{"formula": "orthorhombic ordered Fe₃Ga₀.₅Al₀.₅", "sg": "#65", "xc": "r2SCAN", "unit cell volume [Å³]": 772.5, "number of atoms in the cell": 64, "volume per atom [Å³]": 12.07}
{"formula": "orthorhombic Nb₂TiGe₆", "sg": "#21", "xc": "HSE06", "unit cell volume [Å³]": 285.0, "number of atoms in the cell": 18, "volume per atom [Å³]": 15.83}
{"formula": "HfGaZn", "sg": "Imma", "xc": "r2SCAN+SOC", "unit cell volume [Å³]": 194.7, "number of formula units Z": 4, "volume per atom [Å³]": 16.22}
{"formula": "monoclinic PtTiS₂Se₂", "sg": "#10", "xc": "PBE+D3(BJ)", "unit cell volume (Z = 1) [Å³]": 118.4}
{"formula": "tetragonal PdWNb₆", "sg": "#139", "xc": "r2SCAN+rVV10", "unit cell volume (16 atoms) [Å³]": 275.3, "volume per atom [Å³]": 17.20}
{"formula": "hexagonal MoVN₂", "sg": "#187", "xc": "PET-OMAD-S (machine-learned potential)", "unit cell volume (8 atoms) [Å³]": 72.87}
{"formula": "Rb3Fe2Cl9", "sg": "P63mc", "xc": "r2SCAN+U+rVV10", "unit cell volume (28 atoms) [Å³]": 709.5}
{"formula": "orthorhombic VSe₂", "sg": "#61", "xc": "HSE06", "remark": "doubtful: it relaxed to a cell whose proportions differ from the given one's by over 8%", "unit cell volume (Z = 8) [Å³]": 467.1}